DFT results

Within r²SCAN+rVV10, tetragonal sodium lithium aluminum telluride (NaLiAl2Te4) (I-42m, no. 121) is found to have a net magnetic moment of 0.00 μB per formula unit.
AuScO2 (P63/mmc) was studied in DFT (r2SCAN), where its total spin moment per formula unit equals 0.00 μB.
Within r²SCAN+U, hexagonal barium strontium copper oxide (BaSr2Cu3O6) (P6/mmm, no. 191) (remark: the magnetic order is undecided) is found to have a magnetic moment per formula unit of 0.00 μB.
Within hybrid DFT (HSE06), tetragonal GaLi2BO4 (I-4, no. 82) is found to have a magnetic moment of 0.00 μB per formula unit.
Within r²SCAN+U, Au2ZrTiO5 (P1) is found to have a net magnetic moment of 0.00 μB per formula unit.
Within DFT (r2SCAN), orthorhombic scandium gallium aluminum oxide (ScGaAl2O6) (Pna2_1, no. 33) is found to have a total magnetic moment of 0.00 μB per formula unit.
cubic Co-Fe compound CoFe (Pm-3m, no. 221) was studied in DFT (PBE) (remark: doubtful), where its total magnetic moment equals 0.09 μB/formula unit.
tetragonal zirconium cobalt silicide (ZrCoSi) (P4/nmm, no. 129) was studied in DFT (r2SCAN) (remark: the magnetic order is undecided), where its net moment equals 0.00 μB/formula unit.
CrWF6 (R-3) was studied in hybrid DFT (HSE06), where its magnetic moment per formula unit equals 0.00 μB.
Within rVV10+SOC, LaMnSiN (P4/nmm) (remark: other calculations of this phase find no net moment) is found to have a total magnetic moment of 1.20 μB/formula unit.
Within r²SCAN+U, rhombohedral Na2Mg2Fe2S3O24Se3 (R3, no. 146) is found to have a net magnetic moment of 0.00 μB/formula unit.
Within DFT (r2SCAN), hexagonal Na-In compound NaIn2 (P6_3/mmc, no. 194) is found to have a net moment per formula unit of 0.00 μB.
rhombohedral Ir2CdMgSr6O12 (R32, no. 155) was studied in DFT (r2SCAN) (remark: another spin order may be lower), where its magnetic moment equals 2.00 μB/formula unit.
Within r²SCAN+rVV10, tetragonal AlAgSiTe4 (I-4, no. 82) is found to have a net magnetic moment of 0.00 μB/formula unit.
Within DFT (r2SCAN), CaAg2GaF8 (P2/m) is found to have a magnetic moment of 1.00 μB/formula unit.
Within DFT (r2SCAN), rhombohedral Hf7ScB8C4 (R3m, no. 160) is found to have a magnetic moment of 0.00 μB per formula unit.